Calculated properties

Q: What does LDA give for monoclinic Ag1 Au4 In1 (C2/m)?
A: The unit cell volume (12 atoms) is 206.8 Å³.

Task: estimate the vdW-DF-cx result for Au2BiScSe4 (Amm2).
Answer: cell volume 425.1 Å³ and number of formula units Z 2

Q: What does r²SCAN+rVV10 give for hexagonal Ba2 Br3 Ca1 I3 (P$\bar{6}$2m)?
A: The unit cell volume is 308.1 Å³ and the number of formula units Z is 1.

Task: estimate the rVV10 result for orthorhombic H2 O2 Sr1 (Pnma).
Answer: unit cell volume (Z = 4) 235.8 Å³

Task: estimate the r²SCAN result for rhombohedral Al1 B2 Be1 (R3m).
Answer: unit cell volume (hexagonal axes, Z = 3) 110.5 Å³ and volume per atom 9.210 Å³

Q: What does HSE give for SrAl2SnO6 (R3)?
A: The volume of the conventional unit cell (hexagonal axes, Z = 3) is 318.7 Å³.

Q: What does r²SCAN+rVV10 give for rhombohedral Cs2 In5 Pt3 (R$\bar{3}$m)?
A: The unit cell volume (hexagonal axes) is 869.7 Å³, the number of atoms in the cell is 30 and the volume per atom is 28.99 Å³.

Q: What does r²SCAN+D3(BJ) give for triclinic Na1 O4 S1 (P$\bar{1}$)?
A: The unit cell volume (12 atoms) is 149.5 Å³.

Task: estimate the GGA-PBE result for hexagonal N2 V1 W1 (P$\bar{6}$m2).
Answer: cell volume V (4 atoms) 38.10 Å³

Task: estimate the r²SCAN result for Ni6ZnIn (P4/mmm).
Answer: cell volume V 94.72 Å³, number of atoms in the cell 8 and volume per atom 11.84 Å³

Q: What does r²SCAN give for Ti6CON (P42nm)?
A: The cell volume V is 224.9 Å³ and the number of formula units Z is 2.

Q: What does r²SCAN give for monoclinic Ti1 V1 (P2$_1$/m)?
A: The volume of the unit cell (Z = 6) is 190.4 Å³ and the volume per atom is 15.87 Å³.